Computed values

Task: estimate the r2SCAN result for L12 LuAl3.
Answer: shear modulus 75.7 GPa, Young's modulus 177 GPa, Poisson ratio 0.17, density 5.91 g/cm³, hydrostatic bulk modulus 88.5 GPa and universal anisotropy index 0.00

Task: estimate the r2SCAN+rVV10 result for beta-thallium(I) tellurite.
Answer: shear modulus 13.5 GPa, Young's modulus 34.4 GPa, Poisson ratio 0.28, density 8.22 g/cm³, hydrostatic bulk modulus 25.2 GPa and universal anisotropy index 1.1

Task: estimate the r2SCAN result for tetragonal Ir2PdZn4 [I4/mmm].
Answer: shear modulus 76.5 GPa, Young's modulus 200 GPa, Poisson ratio 0.31, density 11.9 g/cm³, hydrostatic bulk modulus 172 GPa and universal anisotropy index 0.71

Task: estimate the r2SCAN result for CaMoNiP2 [I-4m2].
Answer: shear modulus 35.9 GPa, Young's modulus 93.5 GPa, Poisson ratio 0.30, density 4.96 g/cm³, hydrostatic bulk modulus 66.9 GPa and universal anisotropy index 3.1